Calculated properties

O vacancy in LiPrO2 in P21/c (site 4e at 0.07 0.63 0.8) was studied in DD-RSH-CAM (remark: further charges may be stable; 4f levels left out), where its transition level ε(2+/+) measured from the VBM equals 3.86 eV, its transition level ε(2+/+) measured down from the CBM equals 2.38 eV, its transition level ε(+/0) measured from the VBM equals 4.54 eV, its transition level ε(+/0) measured down from the CBM equals 1.69 eV, its transition level ε(0/-) measured from the VBM equals 5.44 eV and its transition level ε(0/-) measured down from the CBM equals 0.79 eV.
Within r2SCAN+rVV10, TbSmO2Br2 in P4mm, No. 99 is found to have an electron effective mass in the ab plane of 0.55 m0 and a m_e* along c of 0.96 m0.